Calculated properties

- Sr4Zn2SbAsBi2 (Cm): r2SCAN+D3(BJ) (remark: doubtful: it includes the strain energy of another functional's geometry) energy of mixing from Sr2ZnAsBi and Sr2ZnSbBi in the Cmc21 structure 7.097 meV/atom